InSbS2 [P4/mmm]
functional: GAM
volume of the conventional unit cell (Z = 1): 101.4 Å³

Y6NiCl10 [P-1]
functional: r2SCAN+rVV10
cell volume: 453.7 Å³
number of atoms in the cell: 17

MnFe2Pt2Pd [P4/mmm, tetragonal]
functional: r2SCAN
unit cell volume (Z = 1): 85.32 Å³

InAlSe3 [R3c, rhombohedral]
functional: PBEsol
unit cell volume (hexagonal axes): 678.7 Å³
number of formula units Z: 6